Simulation summary

Calculations on rhombohedral BaSi2Sr2Zn2 (No. 166) with r²SCAN+rVV10 yield a states at the Fermi level of 0.31 per eV per atom.
With hybrid DFT (HSE06), we obtain for SnS (Pnma) (+2.4% uniaxial strain along [001], other dimensions held) a calculated band gap of 1.05 eV. Experimentally, unstrained SnS (Pnma) has a band gap of 1.1 eV.
Calculations on trigonal ReS2Se4Zr2 (No. 156) with TASK yield a density of states within about 0.2 eV of the Fermi level of 0.286 states/eV per atom.
With SevenNet-0 (machine-learned potential), we obtain for monoclinic ordered Hf0.5Zr0.5SSe (No. 10) (remark: doubtful: it includes the strain energy of another functional's geometry) an energy of formation of -1.43 eV/atom.